Compound	Symmetry	Theory	Result
Ni2MnGe	Cmcm, orthorhombic	r2SCAN meta-GGA	computed VBM–CBM gap 0.00 eV
Ti6AuAs2	P-62m, hexagonal	r2SCAN meta-GGA	unscreened intraband plasma energy 2.90 eV; lowest principal unscreened plasma frequency 1.84 eV; lowest plasmon energy 17.67 eV; localized surface plasmon resonance quality factor −ε1/ε2 at 633 nm 0.15; solar absorptance at zero transmittance 42 %; luminous transmittance T_lum for a 10 nm thin film 24 %
BaPd	Cmcm	r2SCAN meta-GGA	a-axis resistivity at 300 K 52 μΩ cm; electrical resistivity along the b axis at 300 K 46 μΩ cm; electrical resistivity along the c axis at 300 K 24 μΩ cm
PdCuSn2	P-3m1, trigonal	r2SCAN meta-GGA	mean atomic volume 19.3 Å3/atom